Simulation summary

Within HSE, LuInBr$_6$ in C2 is found to have a calculated direct gap E$_g$^dir of 3.82 eV and a calculated SOC-corrected band gap of 3.70 eV.

NaCaReO5 in P4/nmm was studied in HSE, where its calculated direct gap E$_g$^dir equals 3.23 eV.